Calculated properties

Q: What does r²SCAN+rVV10 give for ordered In$_{0.875}$Al$_{0.125}$P (#216)?
A: The vibrational contribution to the entropy at 50 K is 8.0 J/(mol K), the vibrational contribution to the entropy at 100 K is 21.0 J/(mol K), the vibrational contribution to the entropy at 200 K is 43.6 J/(mol K), the vibrational contribution to the entropy at 298 K is 60.6 J/(mol K), the vibrational contribution to the entropy at 600 K is 93.2 J/(mol K) and the vibrational contribution to the entropy at 1000 K is 118.2 J/(mol K).